Simulation summary

Within DFT-PBEsol, a cesium strontium bromide(11-20) slab (space group R3c) (thickness t = 8.4 Å) is found to have a surface energy γ of 0.2 J m-2. ZrNb4Ir5 (space group P4/mmm) was studied in DFT-r2SCAN, where its imaginary part of the dielectric constant due to interband transitions at 3 eV equals 27 and its imaginary part of the dielectric constant due to interband transitions at 5 eV equals 13. a CaBiO3(010) slab (space group P2_1/c) (top layer O, then O and CaO, from the bulk band edges) was studied in DFT-HSE06, where its surface ionization potential (IP) equals 5.2 eV. HfAuCu4 (space group F-43m) (at 4 GPa) was studied in DFT-PBEsol, where its lowest ω_opt(Γ) (< 0 if imaginary) equals 109.4 cm⁻¹.